- cubic NaYPd6O8 [Pm-3]: HSE06 theoretical smallest direct gap 0.47 eV, theoretical band gap with SOC 0.39 eV, theoretical Eg^dir (with SOC) 0.39 eV
- monoclinic Mg3FeSi2O8 [P2_1/c]: r2SCAN+U modulus of rigidity 75.8 GPa, elastic modulus 191 GPa, negative ratio of transverse to axial strain 0.26, ρ 3.53 g cm⁻³, bulk modulus B 131 GPa, universal anisotropy factor AU 0.21 [experiment: Mg1.50Fe0.50SiO4 (alloy, wadsleyite, Imma): bulk modulus = 173 GPa (298 K)]
- tetragonal ZnTiN2 (zinc titanium nitride) [I-42d], sheared by +2.25% between the [001] and [100] axes: r2SCAN ⟨dNN⟩ 1.947 Å, shortest bond length from Zn to its first coordination sphere 2.036 Å, longest Zn bond length in the first coordination shell 2.047 Å
- orthorhombic Mn3FeIr2 [Amm2]: r2SCAN compression modulus 168 GPa
- orthorhombic HoIrSi [Pnma]: r2SCAN modulus of rigidity 82.3 GPa, elastic modulus 210 GPa, negative ratio of transverse to axial strain 0.28, ρ 12.1 g cm⁻³, bulk modulus B 159 GPa, universal anisotropy factor AU 0.59
- monoclinic zinc diarsenide, (001)-oriented surface, top layer 2 As, then ZnAs: r2SCAN E_CBM − ESS (lowest unoccupied surface state) 0.29 eV, mean of the two principal surface stresses (tension positive) -0.3 N/m
- monoclinic CaSnSiS4 [P2_1/m]: r2SCAN + SOC r2SCAN Eg w/ SOC 2.14 eV
- trigonal Nb2Fe [P-3m1], in the unit cell of Nb2Ru: r2SCAN lowest optical phonon frequency at Γ (imaginary shown as negative) 141.6 cm^-1
- monoclinic Ca5Mn4O9 [Cm]: r2SCAN+U valence-band separation Ev1 − Ev2 within the VBM spin channel 0.01 eV
- orthorhombic LaYAuGe [Amm2], in the unit cell of LaYRhGe: HSE06 DOS within ~0.2 eV of EF 0.592 states/eV per atom, ⟨vF⟩ 3.736 10⁵ m/s
- cubic MgInF6 [Fm-3m]: r2SCAN formation energy -2.68 eV atom⁻¹
- orthorhombic CuCrGeS4 [Imma]: r2SCAN rms vibrational amplitude of Cu in the a direction at 298 K 0.103 Å, b-axis RMS displacement of Cu at 298 K 0.092 Å, u_rms of Cu along c at 298 K 0.097 Å, rms vibrational amplitude of Cr in the a direction at 298 K 0.070 Å, b-axis RMS displacement of Cr at 298 K 0.072 Å, u_rms of Cr along c at 298 K 0.071 Å